trigonal ordered Rb1.5K0.5AuH3 [#164]
functional: r2SCAN
atomic volume: 22.5 Å³/atom

BaZnTiSe4 [P4/nbm]
functional: r2SCAN+rVV10
atomic volume: 29.1 Å³/atom

tetragonal LaFeSb2 [#129]
functional: r2SCAN+rVV10
remark: not the ground state; doubtful
atomic volume: 24.0 Å³/atom

hexagonal La3AgIn3Ge2 [#189]
functional: r2SCAN
atomic volume: 25.6 Å³/atom